Simulation summary

When rutile MgF2 [P42/mnm] is calculated with DFT (r2SCAN), the theoretical density is 3.18 g cm⁻³, the E_compound − E_competing phases is -3803 meV per atom and the atomisation energy per atom is 4.99 eV per atom. In experiments on it, the density is 3.13 g/cm³ (293 K) and the cohesive energy is 1471 kJ/mol (atomization energy of the solid). When RbAgSe [Cmcm] is calculated with DFT (r2SCAN), the theoretical density is 4.64 g cm⁻³, the E_compound − E_competing phases is 20 meV per atom and the atomisation energy per atom is 2.84 eV per atom. When WAs₂Te₂ [P3m1] is calculated with r²SCAN+rVV10, the theoretical density is 7.54 g cm⁻³, the E_compound − E_competing phases is 28 meV per atom and the atomisation energy per atom is 3.95 eV per atom. We ran r²SCAN+U on Co₃F₁₀ [P1̄] and found that its theoretical density is 3.71 g cm⁻³ and its E_compound − E_competing phases is 32 meV per atom.